Computed values

| formula | symmetry | method | remark | net moment per formula unit [μB] |
|---|---|---|---|---|
| NaMoTl2F6 | Fm-3m | DFT-r2SCAN | - | 3.0 |
| SrCa2As2 | No. 164 | DFT-r2SCAN | - | 0.00 |
| Ti3InO | No. 221 | TASK | - | 4.03 |
| Cu2ZnSiSeS3 | No. 8 | DFT-r2SCAN | - | 0.00 |
| PrPt | Pnma | DFT-r2SCAN | 4f moments left out | 0.00 |
| Ho3Fe2Ni7 | No. 166 | DFT-r2SCAN | 4f moments left out; the magnetic order is undecided | 0.00 |
| K2Sn2O3 | No. 155 | DFT-PBEsol | - | 0.00 |
| KNb3O7 | No. 119 | DFT-r2SCAN | - | 0.00 |